DFT-PBE predicts that ordered Ti0.5Zr0.5O2 (P21) has a conventional cell volume of 131.6 Å³ and a number of atoms in the cell of 12.